Simulation summary

According to DFT-r2SCAN, In2Be3O4 in P4_2/nnm has a mass density of 4.86 g/cm^3, a formation energy ΔEcp relative to the most competing phases of 289 meV atom⁻¹, an energy of cohesion of 5.10 eV/atom and a total DOS at the Fermi energy of 0.06 per eV per atom. According to DFT-r2SCAN, In2TiSc in P4/mmm has an unscreened Drude plasma energy of 3.67 eV, a minimum unscreened plasma energy over polarizations of 1.81 eV, a ħω of the lowest plasmon of 13.13 eV, an opaque-surface solar absorptance α_sol of 48 %, a light transmittance τv of a 10 nm layer of 26 % and a bandwidth of hyperbolic dispersion of 0.00 eV. According to r2SCAN+rVV10, ScAs3Se6 in R-3m has a formation energy of -0.46 eV/atom. At the r2SCAN+rVV10 level, YbOBr (ytterbium oxybromide) in P4/nmm shows an effective density of states in the valence band at 300 K of 9.2e+19 cm^-3, a valence-band separation Ev1 − Ev2 within the VBM spin channel of 0.00 eV and an E_VBM − E_VBM(opposite spin) of 0.23 eV. At the DFT-r2SCAN level, CoTiGe in P-62m shows a per cent change in a-axis length for a unit-cell volume change of 1 per cent of 0.39 and a Δc/c (%) per 1% ΔV/V of 0.22. At the DFT-r2SCAN level, InRu4Nb3 in R-3m shows a magnetization of 0.090 T and a spin polarisation at the Fermi level of 54 %. According to DFT-r2SCAN, Pt5La in P6/mmm has a relative increase in electrical resistivity with temperature at 300 K of 0.34 % per K, an electrical resistivity at 77 K of 4.6 micro-ohm cm, a resistivity of a 8 nm nanowire along the most favorable of the three axes at 300 K of 19 micro-ohm cm, a current-weighted MFP at 300 K of 5.1 nm, a Drude momentum relaxation time at 300 K of 8.9 fs and a Wiedemann–Franz electronic thermal conductivity at 300 K of 33 W m⁻¹ K⁻¹. According to PBEsol with spin–orbit coupling, Heusler SnNi2Mg has a highest phonon energy ħω_max of 37 meV.